Calculated properties

crystal  symmetry  theory  result
terbium(III) oxide  P$\bar{3}$m1, no. 164  DFT (r2SCAN)  conventional cell volume 69.88 Å³; number of atoms in the cell 5; volume per atom 13.97 Å³
YPd2Bi  Fm-3m  DFT (r2SCAN)  conventional cell volume (Z = 4) 327.5 Å³
Ti2AlN  P63/mmc  DFT (r2SCAN)  conventional cell volume 104.8 Å³; number of atoms in the cell 8; volume per atom 13.09 Å³
AuPt$_5$Ti$_5$LuGe$_6$  Cm, no. 8  DFT (r2SCAN)  conventional cell volume 654.5 Å³; number of formula units Z 2